{"formula": "MnFe2Co4Ni5", "sg": "Pmm2", "xc": "MEAM (force field)", "conventional cell volume (12 atoms) [Å³]": 134.8}
{"formula": "La3NiBi4Te2", "sg": "P4/nmm", "xc": "DFT-r2SCAN", "conventional cell volume (20 atoms) [Å³]": 609.2, "volume per atom [Å³]": 30.46}
{"formula": "NbPS", "sg": "Immm", "xc": "PET-OMAD-S (machine-learned potential)", "volume of the unit cell (Z = 4) [Å³]": 189.8}
{"formula": "BeHg3Te4", "sg": "Amm2", "xc": "DFT-PBEsol", "volume of the unit cell (Z = 2) [Å³]": 499.1}
{"formula": "ThRhGa", "sg": "P-62m", "xc": "DFT-PBEsol", "volume of the unit cell (Z = 3) [Å³]": 177.6, "volume per atom [Å³]": 19.74}
{"formula": "ThTe", "sg": "Fm-3m", "xc": "DFT-r2SCAN", "volume of the unit cell (8 atoms) [Å³]": 252.4}
{"formula": "HfB2O5", "sg": "P21/c", "xc": "PBE0", "volume of the conventional unit cell (Z = 4) [Å³]": 271.0}
{"formula": "NaAg2AlH6", "sg": "Fm-3m", "xc": "DFT-PBEsol", "unit cell volume [Å³]": 409.7, "number of atoms in the cell": 40}
{"formula": "CoAl4", "sg": "I4/m", "xc": "EAM (force field)", "unit cell volume (Z = 2) [Å³]": 154.5}
{"formula": "Heusler HfPd2Sn", "sg": "Fm-3m", "xc": "PET-OMat-S (machine-learned potential)", "unit cell volume (Z = 4) [Å³]": 288.3}
{"formula": "FeC2N2SeS", "sg": "Cm", "xc": "vdW-DF2", "remark": "not the ground state; doubtful: the cell isn't fully relaxed", "unit cell volume [Å³]": 258.9, "number of formula units Z": 2}
{"formula": "WPd3Au", "sg": "Cm", "xc": "DFT-PBEsol", "unit cell volume [Å³]": 149.5, "number of formula units Z": 2}